Simulation summary

At the r2SCAN+rVV10 level, Ho2Rb3SbTe6 in C2/m shows a conduction-band effective mass at 5° from the normal to the (001) plane of 0.83 m₀, an electron m* at 5° relative to the a axis of 1.6 m₀ and an electron effective mass along the b axis of 2.3 m₀.

According to r2SCAN meta-GGA, YAgSe2 in P212121 has an electron mass parallel to the a-axis of 0.48 m₀, an electron effective mass along the b axis of 1.5 m₀ and a c-axis electron effective mass of 3.5 m₀.